Computed values

Formula	Space group	System	Method	Lowest energy change on exchanging the positions of two dissimilar atoms [eV]
Ti3InN	Pm-3m, cubic	-	DFT-r2SCAN	3.27
LaAlS3	Pnma, orthorhombic	elements: metals	r2SCAN+rVV10	4.18